DFT results

compound & space group & theory & remark & result \\
\hline
GaAuCuCa2 & #8 & HSE12s & - & unit cell volume 225.1 Å³; number of formula units Z 2 \\
PbTiCa2O6 & #38 & PBE & - & unit cell volume 289.7 Å³; number of formula units Z 2 \\
Zr3GeO8 & P-43m & rigid-ion Morse (force field) & - & unit cell volume 131.4 Å³; number of formula units Z 1; volume per atom 10.95 Å³ \\
2H-vanadium diselenide & #194 & LDA & doubtful & unit cell volume (Z = 2) 110.7 Å³ \\
HfClF3 & #14 & r²SCAN+rVV10 & - & unit cell volume (Z = 4) 387.6 Å³ \\
CuNa2SiS2Se2 & #42 & r²SCAN & - & unit cell volume (Z = 4) 755.1 Å³ \\
PtCr & #123 & SOGGA & - & unit cell volume 26.55 Å³; number of atoms in the cell 2 \\
Cu2PbO2 & #15 & HSE06 & - & unit cell volume (Z = 4) 310.6 Å³; volume per atom 15.53 Å³ \\
LaAl3O6 & C2/c & r²SCAN & - & unit cell volume (Z = 4) 522.0 Å³ \\
GaCo4La & #187 & r²SCAN & - & unit cell volume (Z = 1) 91.08 Å³ \\
AlAg & #198 & LDA & - & unit cell volume (8 atoms) 127.3 Å³ \\
ZnAu3Sc2 & #164 & PET-OMat-S (machine-learned potential) & - & unit cell volume (Z = 1) 111.7 Å³ \\
AlBaGeH & #156 & CHGNet 0.3.0+D3(BJ) (machine-learned potential) & - & unit cell volume (4 atoms) 83.19 Å³ \\
InCa2N & #63 & r²SCAN & - & unit cell volume (16 atoms) 351.7 Å³ \\
Ga5PAsSb3 & #160 & PET-OMat-S (machine-learned potential) & - & unit cell volume (hexagonal axes) 807.0 Å³; number of atoms in the cell 30; volume per atom 26.90 Å³ \\
Pt2Pd3Cs10 & #71 & PBE & - & unit cell volume (30 atoms) 1483 Å³; volume per atom 49.43 Å³ \\